First-principles data

crystal & symmetry & system & theory & remark & result \\
\hline
InGaS3 & Cmc21 & Tb on In's site, in the growth that favours it most & r²SCAN+rVV10 with HSE06 band edges & - & energy of formation for net charge +2 with the electron chemical potential at the VBM 0.37 eV; energy of formation for net charge +1 with the electron chemical potential at the VBM 0.32 eV; energy of formation for net charge 0 with the electron chemical potential at the VBM 0.47 eV; energy of formation for net charge -1 with the electron chemical potential at the VBM 3.67 eV \\
PI$_{3}$ (phosphorus triiodide) & P$\bar{3}$1m, No. 162 & - & r²SCAN+rVV10 & - & electron effective mass 0.84 m0 \\
Sr$_{3}$Sc$_{2}$O$_{6}$(0 0 1) slab & I4/mmm, No. 139 & terminated by O over Sr & DFT (r2SCAN) & - & computed surface band gap 3.03 eV \\
AuPuBr$_{4}$ & C2/c, No. 15 & - & r²SCAN+rVV10 shifted to the HSE06 gap & - & lowest photon energy with direct absorption coefficient α$_{dir}$ ≥ 1 μm⁻¹ 3.27 eV; computed absorption edge offset above E$_{g}$ 0.17 eV; lowest photon energy with direct absorption coefficient α$_{dir}$ ≥ 10 μm⁻¹ 4.96 eV; absorption coefficient at 589 nm from direct transitions 0.00 per μm; η$_{max}$ of an ideal 0.5 μm thick solar cell (direct transitions only) 2.1 % \\
RhSeF & P3m1, No. 156 & - & r²SCAN+rVV10 & - & effective mass of holes in the a–b plane 1.4 m0; effective mass of holes in the c direction 0.55 m0 \\
CsOH·2H$_{2}$O & Pca2$_{1}$, No. 29 & strontium at the cesium position, 4a site at (0.15, 0.4, 0.39) & r²SCAN with HSE06 band edges & - & number of unpaired electrons (q = +1) 0.00; number of unpaired electrons (q = 0) 1; number of unpaired electrons (q = -1) 0.00 \\
Cu$_{2}$(PO$_{4}$)F & C2/c, No. 15 & - & DFT (r2SCAN) & - & electron effective mass 24.00 m0 \\
Ca3Cu2O4Cl2 & I4/mmm & (001) surface, ending in Cl over Ca, from the bulk band edges & hybrid DFT (HSE06) & - & surface electron affinity (EA) 4.10 eV \\
La$_{3}$In$_{5}$ & Cmcm, No. 63 & - & DFT (r2SCAN) & - & 5p-projected electron count per In site in the occupied bands 2.0; barycentre of the filled part of the In 5p band referenced to the Fermi energy -1.88 eV \\
AgTlCoCl$_{4}$ & I$\bar{4}$, No. 82 & spin-parallel state & DFT-PBEsol & - & a-axis lattice constant 7.165 Å; c lattice constant 8.042 Å; crystallographic density D$_{x}$ 4.127 g/cc; mean nearest-neighbour (NN) spacing 2.395 Å \\
Ti$_{2}$Nb$_{2}$C$_{3}$ & C2/m, No. 12 & - & DFT (r2SCAN) & - & average on-site force constant of Ti 260 N/m; average on-site force constant of Nb 288 N/m; average on-site force constant of C 253 N/m \\
TiRhZnIn & F$\bar{4}$3m, No. 216 & - & DFT (r2SCAN) & - & bare conduction-electron plasma energy E$_{p}$ 1.42 eV; energy of the lowest plasmon mode 13.35 eV; threshold photon energy ħω_ib for interband absorption 0.91 eV; solar absorptance of an opaque sample 44 %; visible light transmittance of a 10 nm film 26 %; mean imaginary part of the interband dielectric function from 800 to 2500 nm 27 \\
Y$_{2}$SnTe$_{4}$ & C2/m, No. 12 & - & r²SCAN+SOC & The undoped crystal's own electrons and holes change the coefficient by 10 μV/K or more up to 10¹⁸ per cm³ at 600 K and up to 10¹⁹ at 900 K, and the second set's often at heavier doping and lower temperature too. Those values, of which some even have their sign reversed, hang on the gap, and on giving electrons and holes the same relaxation time. r2SCAN usually makes a gap too narrow. HSE06 gives these bands a gap of 0.77 eV & intrinsic Seebeck coefficient at 300 K with DOS scattering -157 μV/K; intrinsic Seebeck coefficient at 600 K with DOS scattering -3 μV/K; intrinsic Seebeck coefficient at 900 K with DOS scattering 1 μV/K \\
Y$_{3}$AgAu$_{2}$Zn$_{2}$In & Amm2, No. 38 & - & DFT (r2SCAN) & - & elastic stiffness C11 101 GPa; elastic stiffness C12 78.4 GPa; elastic stiffness C13 77.8 GPa; elastic stiffness C22 130 GPa; elastic stiffness C23 63.7 GPa; elastic stiffness C33 129 GPa \\
SrNiCoF6 & P-31c & - & hybrid DFT (HSE06) & - & size of the largest magnetic moment inside any cobalt atomic sphere 2.66 Bohr magnetons; size of the largest magnetic moment inside any nickel atomic sphere 1.76 Bohr magnetons \\
K2TlUBr8 & P2/m & - & r²SCAN+U & - & total magnetic moment per atom 0.00 μB/atom \\
La$_{2}$TiN$_{3}$ & C2/c, No. 15 & - & DFT (r2SCAN) & - & volume 16.1 A^3/atom \\
La$_{2}$AgZn$_{7}$ & P$\bar{4}$m2, No. 115 & - & DFT (r2SCAN) & - & La 5d contribution to N(E$_{F}$) in states per eV per La atom 1.96; La 4f contribution to N(E$_{F}$) in states per eV per La atom 0.12; Ag 4d contribution to N(E$_{F}$) in states per eV per Ag atom 0.059; Zn 3d contribution to N(E$_{F}$) in states per eV per Zn atom 0.012 \\
FePt$_{5}$ & Cmmm, No. 65 & - & PET-OMat-S (machine-learned potential) & - & min. optical phonon freq. at Γ (imag. as negative) 89.44 cm-1 \\
rhombohedral yttrium oxyfluoride & R$\bar{3}$m, No. 166 & carbon at the oxygen position, in the growth limit that most favours this defect & r²SCAN with HSE06 band edges & further charges may be stable & energy of formation for net charge -2 with the electron chemical potential at the VBM 11.89 eV \\
SrLa$_{2}$Se$_{4}$ & I$\bar{4}$2d, No. 122 & - & hybrid DFT (HSE06) & - & computed band-gap energy 2.66 eV \\
MnLi$_5$H$_8$ & Cmmm & - & r²SCAN shifted to the HSE06 gap & - & lowest photon energy with direct absorption coefficient α$_{dir}$ ≥ 1 μm⁻¹ 3.88 eV; computed absorption edge offset above E$_{g}$ 1.04 eV; lowest photon energy with direct absorption coefficient α$_{dir}$ ≥ 10 μm⁻¹ 5.48 eV; absorption coefficient at 589 nm from direct transitions 0.00 per μm; η$_{max}$ of an ideal 0.5 μm thick solar cell (direct transitions only) 0.5 % \\
Hf$_{2}$CN & R$\bar{3}$m, No. 166 & - & DFT (r2SCAN) & - & total magnetic moment per atom 0.00 μB/atom \\
Hf$_{2}$AgZn$_{16}$ & R3m, No. 160 & - & DFT (r2SCAN) & - & R(450 nm) 56 %; R(550 nm) 55 %; R(633 nm) 55 %; R(650 nm) 55 % \\
Mn$_{9}$Cu$_{2}$Al$_{5}$(0 0 1) slab & P4/mmm, No. 123 & - & DFT (r2SCAN) & - & surface energy σ 1.82 J/m² \\
NaLi$_{2}$AuI$_{4}$ & I$\bar{4}$2m, No. 121 & - & WC & - & min. optical phonon freq. at Γ (imag. as negative) 11.05 cm-1 \\
La3O2F5 & Pnma & - & DFT (r2SCAN) & has imaginary modes; without LO-TO splitting & maximum zone-center phonon frequency (no LO-TO splitting) 526 cm-1 \\
Cu$_{2}$MnCr$_{3}$S$_{8}$ & Pmna, No. 53 & - & DFT (r2SCAN) & metallic, and in good metals electrons carry most of the heat & K/μ 2.31; P-wave velocity V$_{P}$ 6.04 km s⁻¹; transverse acoustic velocity 3.16 km s⁻¹; mean acoustic wave velocity 3.54 km s⁻¹; Θ$_{D}$ 409 K; κ$_{L}$,min 1.0 W/mK \\
cubic yttrium(III) oxide & Ia$\bar{3}$, No. 206 & beryllium at the yttrium position, 8a site at (0, 0, 0) & hybrid DFT (HSE06) & - & zero-phonon transition energy for electron capture by the q = 0 defect 4.48 eV; Franck–Condon shift for electron capture at charge 0 1.29 eV; mean phonon energy of the q → q − 1 electron-capture transition with q = 0 48 meV; lower limit of the Huang-Rhys parameter for electron capture at q = 0 27.1; classical ΔE$_{b}$ for nonradiative electron capture at charge 0 1.97 eV; E$_{em}$ (radiative e⁻ capture, initial charge 0) 3.19 eV \\
Co$_{5}$CrO$_{12}$ & P$\bar{1}$, No. 2 & - & r²SCAN+U+rVV10 & - & pressure derivative of the band gap -3.6 meV/GPa; computed derivative of the band gap with respect to ln V 0.17 eV; fractional change in magnetic moment per fractional change in volume 0.20; bulk modulus B 46.0 GPa \\
Sc$_{8}$Cu$_{2}$Ga & C2/m, No. 12 & - & DFT (r2SCAN) & - & g(E$_{F}$) 0.78 per eV per atom \\
Mg2TaMoO6 & P21/m & - & r²SCAN+U & - & Mo spin moment magnitude (with SOC) 1.70 Bohr magnetons \\